A sheet of LaOBiS2 (space group P4/nmm) (2 layers) was studied in DFT (LDA) (remark: doubtful: it includes the strain energy of another functional's geometry), where its cleavage energy equals 0.47 J/m².
Within PBE+D3(BJ), an isolated sheet of SnCuO2 (space group P4mm, tetragonal) (thickness of 4 layers) is found to have a cleavage energy of 0.40 J/m².
Within PBE+D3(BJ), an isolated sheet of NbTaPdS6 (space group Cm, monoclinic) (1-layer slab) is found to have a cleavage energy of 0.52 J/m².
Within r²SCAN+D3(BJ), an isolated sheet of Bi2OS2 (space group P4/nmm, tetragonal) (thickness of 2 layers) is found to have a cleavage energy of 0.62 J/m².
A sheet of TlGaSeTe (space group R3m) (1 layer) was studied in PBE+D3(BJ), where its cleavage energy equals 0.35 J/m².
Within PET-OMAD-S+D3(BJ) (machine-learned potential), an isolated sheet of MoSeTe (space group R3m, rhombohedral) (thickness of 5 layers) is found to have a cleavage energy of 1.11 J/m².
Within PBE+D3(BJ), an isolated sheet of Sn2HfSSe5 (space group Cm, monoclinic) (1-layer slab) is found to have a cleavage energy of 0.35 J/m².
Within rev-vdW-DF2, an isolated sheet of AgNO2 (space group Imm2, orthorhombic) (thickness of 2 layers) is found to have a cleavage energy of 0.36 J/m².
An isolated sheet of 2H-TaS2 (thickness of 2 layers) was studied in PBE+D3(BJ), where its cleavage energy equals 0.55 J/m².
An isolated sheet of CuSn2O3 (space group P4/nmm, tetragonal) (1-layer slab) was studied in rev-vdW-DF2, where its cleavage energy equals 0.42 J/m².
Within r²SCAN+D3(BJ), an isolated sheet of ordered MoS1.5Te0.5 (space group Cm, monoclinic) (1-layer slab) is found to have a cleavage energy of 0.43 J/m².
Within DFT (LDA), an isolated sheet of GeBi2Te4 (space group R3m, rhombohedral) (1-layer slab) is found to have a cleavage energy of 0.33 J/m².
Within SevenNet-0+D3(BJ) (machine-learned potential), an isolated sheet of ordered Mg0.5Zn0.5Cl2 (space group C2/m, monoclinic) (1-layer slab) is found to have a cleavage energy of 0.18 J/m².
A sheet of TaSe2 (space group P63/mmc) (2 layers) was studied in PBE+D3(BJ), where its cleavage energy equals 0.58 J/m².
Within PBE+D3(BJ), an isolated sheet of PbF4 (space group I4/mmm, tetragonal) (thickness of 3 layers) is found to have a cleavage energy of 0.27 J/m².
An isolated sheet of Sb2SSeTe (space group R3m, rhombohedral) (1-layer slab) was studied in PBE+D3(BJ), where its cleavage energy equals 0.41 J/m².